r²SCAN gives ordered Ba$_{1.5}$Ca$_{0.5}$PbO$_4$ in Pm, #6 a volume of the conventional unit cell (14 atoms) of 238.6 Å³.
PBEsol gives Zn$_4$In$_2$AsPN$_8$ in Pm, #6 a volume of the conventional unit cell of 190.2 Å³ and a number of atoms in the cell of 16.
r²SCAN predicts that YCoN in P4$_2$/mmc, #131 has a volume of the unit cell (6 atoms) of 86.22 Å³.
r²SCAN gives YTcSi in P4/nmm a volume of the conventional unit cell (6 atoms) of 115.0 Å³.
r²SCAN gives VMn$_2$Si in P4/mmm, #123 (remark: doubtful) a unit cell volume of 44.94 Å³, a number of atoms in the cell of 4 and a volume per atom of 11.23 Å³.
PBEsol predicts that Eu$_2$SeTe in P4/mmm, #123 has a conventional cell volume of 118.4 Å³ and a number of formula units Z of 1.
PBEsol gives In$_3$Ga$_5$Sb$_5$As$_3$ in Pmm2, #25 a unit cell volume of 455.6 Å³, a number of formula units Z of 1 and a volume per atom of 28.47 Å³.
MACE-MPA-0 (machine-learned potential) predicts that SrAu$_2$Zn$_2$ in I4/mmm, #139 has a unit cell volume of 220.7 Å³ and a number of atoms in the cell of 10.
r2SCAN+rVV10 predicts that Cs$_3$ThPu$_2$Te$_6$ in C2/m, #12 has a unit-cell volume (24 atoms) of 992.4 Å³.
MACE-MPA-0 (machine-learned potential) predicts that Sr$_2$BiSbO$_2$S$_3$ in Cm, #8 has a volume of the unit cell of 413.3 Å³ and a number of formula units Z of 2.
r²SCAN predicts that HfTaAsP in P6$_3$mc, #186 has a conventional cell volume (8 atoms) of 142.1 Å³ and a volume per atom of 17.76 Å³.
r2SCAN+rVV10 predicts that Mg(ClO$_4$)$_2$·4H$_2$O in C2/m, #12 has a unit cell volume (46 atoms) of 445.7 Å³ and a volume per atom of 9.690 Å³.